Calculated properties

When Ba4SiGeTe8 (space group Pm) is calculated with r²SCAN, the cell volume (14 atoms) is 540.6 Å³.

We ran LDA on NaAgC2N2 (space group R-3m) and found that its conventional cell volume (hexagonal axes) is 276.8 Å³ and its number of formula units Z is 3.

We ran HSE06 on the lanthanum rhenium oxide La2Re3O9 (space group P-3c1) and found that its volume of the unit cell is 362.9 Å³, its number of atoms in the cell is 28 and its volume per atom is 12.96 Å³.

When beta-SiC is calculated with PET-OMat-S (machine-learned potential), the conventional cell volume is 83.82 Å³, the number of formula units Z is 4 and the volume per atom is 10.48 Å³.